{"formula": "Ca2TlCs2Cl7", "sg": "I4/mmm, No. 139", "xc": "r2SCAN+rVV10", "electron band mass [m₀]": 1.00}
{"formula": "MoZnF5(001) surface", "sg": "C2/c, No. 15", "case": "outermost layer half a plane of ZnF, subsurface F", "xc": "r2SCAN+U", "local magnetic moment of the topmost Mo atoms [μ_B]": 1.50}
{"formula": "PtSeTe/PtSSe bilayer", "xc": "r2SCAN+rVV10 with HSE06 band edges", "conduction band step from the bottom layer to the top layer [eV]": 0.080}
{"formula": "YCoAl5", "sg": "P4/mmm", "case": "+3% uniaxial strain along [100]", "xc": "r2SCAN+rVV10", "D(E) averaged from about 0.2 eV below to about 0.2 eV above E_F [states/eV per atom]": 0.263, "ΔE vs. the undeformed cell [meV atom⁻¹]": 9.142, "longitudinal stress in uniaxial tension (+) or compression (−) [GPa]": 5.789}
{"formula": "C9H6N6", "sg": "P-1, No. 2", "xc": "r2SCAN+rVV10 shifted to the HSE06 gap", "RI at 589 nm (vibration direction 26° from a)": 1.52, "589 nm index of refraction with vibration direction nearly normal to (001)": 2.09, "refractive index at 589 nm for light polarized at 45° to b": 2.11}
{"formula": "ordered In0.6Al0.4P0.4Sb0.6", "sg": "R3m, No. 160", "xc": "PBEsol0", "atomic volume [A^3/atom]": 28.0}
{"formula": "Pt3Ga7", "sg": "Im-3m", "case": "electrons", "xc": "r2SCAN with spin–orbit coupling", "remark": "The undoped crystal's own electrons and holes change the coefficient by 10 μV/K or more up to 10²¹ per cm³ at 300 K, up to 10²¹ at 600 K and up to 10²¹ at 900 K, and the second set's often at heavier doping and lower temperature too. Those values, of which some even have their sign reversed, hang on the overlap, and on giving electrons and holes the same relaxation time. HSE06 gives these bands no gap", "Seebeck coefficient at 900 K and a carrier concentration of 1e+18 cm⁻³ [μV K⁻¹]": -1, "Seebeck coefficient at 900 K and a carrier concentration of 1e+19 cm⁻³ [μV K⁻¹]": -1, "Seebeck coefficient at 900 K and a carrier concentration of 1e+20 cm⁻³ [μV K⁻¹]": 0, "Seebeck coefficient at 900 K and a carrier concentration of 1e+21 cm⁻³ [μV K⁻¹]": 3}
{"formula": "Cs5SiP3", "sg": "Pnma, No. 62", "xc": "r2SCAN+rVV10", "m_e*[010] [m₀]": 1.0, "electron effective mass along a [m₀]": 1.4, "effective electron mass in the c direction [m₀]": 10}